First-principles data

compound	space group	theory	elastic constant C44 [GPa]	νH	vL (polycrystal) [km/s]	S-wave velocity of the polycrystalline material [km/s]	θD^el [K]
ZrRu2Si2	I4/mmm	MACE-MPA-0 (machine-learned potential)	57.50	0.328	6.371	3.225	428.7